triclinic InSe3 (space group P1, No. 1) by r2SCAN+rVV10 -> vibrational entropy at 50 K 34.0 J/(mol K), vibrational entropy at 100 K 74.8 J/(mol K), vibrational entropy at 200 K 132.4 J/(mol K), vibrational entropy at 298 K 169.6 J/(mol K), vibrational entropy at 600 K 238.0 J/(mol K), vibrational entropy at 1000 K 288.4 J/(mol K)
GdCu3Fe4O12 (space group Im-3) by r2SCAN+U -> isochoric heat capacity CV at T = 50 K 42 J/(mol K), isochoric heat capacity CV at T = 100 K 138 J/(mol K), isochoric heat capacity CV at T = 200 K 296 J/(mol K), isochoric heat capacity CV at T = 298 K 380 J/(mol K), isochoric heat capacity CV at T = 600 K 464 J/(mol K), isochoric heat capacity CV at T = 1000 K 486 J/(mol K)
orthorhombic CsGdHgSe3 (space group Cmcm, No. 63) by r2SCAN+rVV10 -> isochoric heat capacity CV at T = 50 K 80.4 J/(mol K), isochoric heat capacity CV at T = 100 K 122.4 J/(mol K), isochoric heat capacity CV at T = 200 K 141.6 J/(mol K), isochoric heat capacity CV at T = 298 K 145.8 J/(mol K), isochoric heat capacity CV at T = 600 K 148.8 J/(mol K), isochoric heat capacity CV at T = 1000 K 149.4 J/(mol K)
monoclinic Sr2Mg3S5 (space group C2/m, No. 12) by PET-MAD, harmonic, on a structure that the potential relaxed and DFT didn't -> upper edge divided by lower edge of the lowest-frequency gap in the phonon spectrum computed with a machine-learning force field (1 without a gap) 1, EZP (ML potential) 37.1 meV/atom, MLIP vibrational entropy S_vib at 298 K 296 J/(mol K)
rhombohedral TiV2C2 (space group R-3m, No. 166), element: V by r2SCAN, harmonic, at constant volume -> r2SCAN harmonic phonon heat capacity at 298 K 87.5 J/(mol K)
tetragonal Sr2CoSnO6 (space group P4/mmm, No. 123) by r2SCAN+U -> energy above the hull (EAH) 74 meV/atom, density of states at the Fermi energy 0.05 per eV per atom, unenhanced Sommerfeld coefficient γ 1.2 mJ/(mol K²), ρ 6.01 g/cm3, energy of formation including the spin-orbit interaction -2.182 eV per atom
Be10O7N2 (space group P3m1) by r2SCAN, harmonic, at constant volume -> r2SCAN harmonic phonon heat capacity at 298 K 239 J/(mol K)
trigonal Sc2MgCu3 (space group P-3m1, No. 164) by DFT-r2SCAN -> energy above the hull (EAH) 11 meV/atom, cohesive energy 3.79 eV per atom, density of states at the Fermi energy 0.60 per eV per atom, unenhanced Sommerfeld coefficient γ 8.52 mJ/(mol K²), ρ 5.16 g/cm3
CaHfPt (space group P4/nmm) by DFT-r2SCAN -> energy above the hull (EAH) 8 meV/atom, cohesive energy 5.55 eV per atom, density of states at the Fermi energy 0.77 per eV per atom, unenhanced Sommerfeld coefficient γ 5.46 mJ/(mol K²), ρ 9.11 g/cm3, energy of formation including the spin-orbit interaction -0.839 eV per atom
melt-quenched amorphous Fe79B16C5 (at.%) by DFT-r2SCAN (remark: a learned potential made the glass) -> phonon contribution to the entropy at 300 K 2.96 k_B per atom, ZPE 49.6 meV/atom
tetragonal MoRu3Al2 (space group P4/mmm, No. 123) by DFT-r2SCAN -> energy above the hull (EAH) 55 meV/atom, cohesive energy 5.80 eV per atom, density of states at the Fermi energy 0.63 per eV per atom, unenhanced Sommerfeld coefficient γ 8.94 mJ/(mol K²), ρ 9.12 g/cm3
orthorhombic TiVB3 (space group Cmcm, No. 63) by DFT-r2SCAN -> energy above the hull (EAH) 21 meV/atom, cohesive energy 6.60 eV per atom, density of states at the Fermi energy 0.15 per eV per atom, unenhanced Sommerfeld coefficient γ 1.80 mJ/(mol K²), ρ 5.02 g/cm3